Compound & Symmetry & Theory & Remark & Result \\
\hline
ZrNb3C2P2 & P3m1 & DFT (PBEsol) & - & volume of the conventional unit cell (8 atoms) 110.1 Å³; volume per atom 13.76 Å³ \\
zeta-Zn13Fe & - & DFT (PBEsol) & - & volume of the unit cell 384.4 Å³; number of atoms in the cell 28 \\
Cd2SeTe & P4/nmm, No. 129 & DFT (r2SCAN) & - & unit cell volume 206.0 Å³; number of formula units Z 2 \\
Ac2SbN & P4/nmm & r²SCAN+rVV10 & - & unit-cell volume 239.0 Å³; number of atoms in the cell 8 \\
Fe12BaO19 & P63/mmc, No. 194 & PBE+D3 & D3 may have made this false & cell volume (Z = 2) 681.0 Å³ \\
NbBaF6 & C2/m, No. 12 & DFT (r2SCAN) & - & unit cell volume 243.2 Å³; number of formula units Z 2 \\
W2Nb2C3 & R3m, No. 160 & r²SCAN+rVV10+SOC & - & unit-cell volume (hexagonal axes) 246.2 Å³; number of formula units Z 3; volume per atom 11.72 Å³ \\
NbIBr3 & C2, No. 5 & r²SCAN+rVV10 & - & unit cell volume (Z = 4) 619.2 Å³ \\
Cs3MnBr5 & P63/mcm & r²SCAN+rVV10 & - & unit cell volume 642.4 Å³; number of atoms in the cell 18; volume per atom 35.69 Å³ \\
TiSiO4 & F-43m & DFT (r2SCAN) & - & cell volume V 492.5 Å³; number of formula units Z 4; volume per atom 20.52 Å³ \\
Al2SrGe2O8 & P-3, No. 147 & DFT (PBEsol) & - & unit cell volume 189.9 Å³; number of formula units Z 1 \\
Ta2MgSe6 & Imm2, No. 44 & MACE-MPA-0 (machine-learned potential) & - & volume of the unit cell 447.6 Å³; number of formula units Z 2; volume per atom 24.87 Å³ \\
AlZn2Ti & P4/mmm, No. 123 & DFT (r2SCAN) & - & cell volume (4 atoms) 59.00 Å³ \\
Ni3Co3P4 & Pmm2, No. 25 & DFT (PBE) & - & unit cell volume 118.2 Å³; number of atoms in the cell 10 \\
defect chalcopyrite Ga2CdSe4 & I-4, No. 82 & PET-MAD-S 1.6 (machine-learned potential) & - & unit cell volume (Z = 2) 365.4 Å³ \\
Fe12TmC6 & R-3m, No. 166 & DFT (PBE) & - & conventional cell volume (hexagonal axes) 535.8 Å³; number of atoms in the cell 57 \\
In3GaP4 & Pm-3m & DFT (r2SCAN) & - & unit-cell volume 159.0 Å³; number of atoms in the cell 8 \\
Hf2MoCo6Al3 & P4/mmm & MACE-MPA-0 (machine-learned potential) & doubtful: it relaxed to a cell whose proportions differ from the given one's by over 8% & cell volume (Z = 1) 159.2 Å³ \\
Mg5LaSb9Se9S11 & Cm, No. 8 & DFT (r2SCAN) & - & unit cell volume (Z = 2) 1978 Å³; volume per atom 28.25 Å³ \\
TiW2Ta2 & I4mm, No. 107 & DFT (PBEsol) & - & cell volume V (10 atoms) 164.4 Å³; volume per atom 16.44 Å³ \\
SnSi & P63mc, No. 186 & DFT (PBEsol) & - & unit cell volume 107.4 Å³; number of formula units Z 2 \\
Tl2Ni3IrTe6 & P-3m1 & r²SCAN+rVV10 & - & unit cell volume 286.6 Å³; number of atoms in the cell 12 \\
La3SiSb & Cmmm, No. 65 & r²SCAN+rVV10 & - & cell volume 614.8 Å³; number of formula units Z 4; volume per atom 30.74 Å³ \\
RuNiF6 & R-3, No. 148 & DFT (r2SCAN) & - & volume of the unit cell (hexagonal axes, 24 atoms) 287.5 Å³; volume per atom 11.98 Å³ \\